r2SCAN meta-GGA gives Fe6GeSi (space group P4/mmm) a states at the Fermi level of 0.39 per eV per atom.

r²SCAN+rVV10 gives Y3Bi2Se (space group Immm) a states at the Fermi level of 0.33 per eV per atom.

r²SCAN+U predicts that FeRh2O6 (space group P-31m) has a states at the Fermi level of 0.39 per eV per atom.

r2SCAN meta-GGA predicts that Gd₃WB₇ (space group #63) has a states at the Fermi level of 0.17 per eV per atom.

r2SCAN meta-GGA predicts that Y4IrGe8 (space group Pmm2) has a states at the Fermi level of 0.35 per eV per atom.

r2SCAN meta-GGA predicts that Sr2AgIn3 (space group Cm) has a states at the Fermi level of 0.50 per eV per atom.

r2SCAN meta-GGA gives CrNiPt (space group #44) a states at the Fermi level of 0.90 per eV per atom.

r2SCAN meta-GGA gives Sr₂PdSn₆ (space group #164) a states at the Fermi level of 0.37 per eV per atom.

r2SCAN meta-GGA gives Ti₂CO (space group #141) a states at the Fermi level of 0.38 per eV per atom.

r2SCAN meta-GGA gives Y₈PtSe₄S₃ (space group #166) a states at the Fermi level of 0.35 per eV per atom.

r2SCAN meta-GGA gives Pd₃Au₂Sn (space group #65) a states at the Fermi level of 0.32 per eV per atom.

r2SCAN meta-GGA predicts that Ni₅GeB (space group #123) has a states at the Fermi level of 0.72 per eV per atom.

r2SCAN meta-GGA predicts that La₃Co₂ (space group #167) has a states at the Fermi level of 0.58 per eV per atom.

r2SCAN meta-GGA predicts that Y₃FeCo₆Ni₂ (space group #166) has a states at the Fermi level of 0.79 per eV per atom.

r²SCAN+U gives MgMn₂GaO₆ (space group #1) a states at the Fermi level of 0.018 per eV per atom.

r2SCAN meta-GGA predicts that YMn2Al5 (space group I4/mmm) has a states at the Fermi level of 0.31 per eV per atom.

r2SCAN meta-GGA predicts that ScAu2 (space group I4/mmm) has a states at the Fermi level of 0.34 per eV per atom.

r2SCAN meta-GGA gives SrMgIr2Ga2 (space group P-3m1) a states at the Fermi level of 0.32 per eV per atom.

r2SCAN meta-GGA predicts that Ho₄RhCd (space group #216) has a states at the Fermi level of 0.80 per eV per atom.

r2SCAN meta-GGA predicts that Ca2YZn3 (space group P4/mmm) has a states at the Fermi level of 0.59 per eV per atom.

r2SCAN meta-GGA predicts that Ba₉In₄N (space group #87) has a states at the Fermi level of 0.77 per eV per atom.

r2SCAN meta-GGA predicts that Ba₃Rh₄Cu₂ (space group #12) has a states at the Fermi level of 0.54 per eV per atom.

r²SCAN+U+rVV10 gives Cs₃Ag₂MnCl₈ (space group #164) a states at the Fermi level of 0.16 per eV per atom.

r2SCAN meta-GGA gives WCrPt₆ (space group #123) a states at the Fermi level of 0.62 per eV per atom.

r2SCAN meta-GGA gives Ni₃AgO (space group #221) a states at the Fermi level of 0.50 per eV per atom.

r²SCAN+U+rVV10 gives Cs₂KCr₂Br₇ (space group #139) a states at the Fermi level of 0.18 per eV per atom.

r2SCAN meta-GGA gives Ti₄CrGa₃ (space group #139) a states at the Fermi level of 0.62 per eV per atom.

r2SCAN meta-GGA gives ZrNi (space group Pmma) a states at the Fermi level of 0.53 per eV per atom.

r2SCAN meta-GGA gives AgZnGa2 (space group P4/mmm) a states at the Fermi level of 0.30 per eV per atom.

r2SCAN meta-GGA predicts that La₂Cu₃ (space group #63) has a states at the Fermi level of 0.72 per eV per atom.

r2SCAN meta-GGA predicts that Ta₄CTe₅ (space group #12) has a states at the Fermi level of 0.32 per eV per atom.

r2SCAN meta-GGA predicts that CaPdAuSi2 (space group I-4m2) has a states at the Fermi level of 0.39 per eV per atom.